When Fe<sub>3</sub>F<sub>8</sub> (Cmmm, No. 65) is calculated with r2SCAN+U, the cell volume is 284.2 Å³ and the number of atoms in the cell is 22.